Formula & Symmetry & Functional & Largest atomic magnetic moment [Bohr magnetons] & Magnetization [T] & abs((N_↑ − N_↓)/(N_↑ + N_↓)) at E$_{F}$ [%] & Lowest energy among non-FM spin configurations, referenced to FM [meV per magnetic atom] & experimental value \\
\hline
D03-ordered CoFe$_{3}$ & - & r2SCAN & 2.87 & 2.48 & 21 & 290 & CoFe3 (phase not stated): saturation magnetisation 2.504 T (298 K) \\
Fe2Co3Al & P4/mmm & r2SCAN & 3.04 & 1.71 & 66 & 14 & - \\